Simulation summary

GdPd2Au [P4/mmm, #123] was studied in r2SCAN, where its mass density equals 12.99 g cm⁻³, its formation energy ΔEcp relative to the most competing phases equals -13 meV/atom, its E_coh equals 4.73 eV per atom and its DOS(EF) equals 0.18 per eV per atom. Within SevenNet-l3i5 (machine-learned potential), Hf2ZrNbN4 [I-4m2, #119] is found to have a cell volume per atom of 12 Å3/atom. Within r2SCAN, Na7O2Cl3 [Immm, #71] is found to have a cell volume per atom of 19 Å3/atom. Experimentally, AgGaSe2 (I-42d) has a band gap of 1.8 eV (chalcopyrite, 298 K). chalcopyrite silver gallium selenide [I-42d, #122] was studied in HSE06@PBE, where its calculated Eg (direct) equals 1.273 eV.